At the the Bethe-Salpeter equation for an X-ray absorption spectrum (on r²SCAN's bands) level, orthorhombic nitrosyl tetrafluoroborate (No. 62) shows a N K-edge XANES first-peak cross section (BSE) of 17.19 Mb.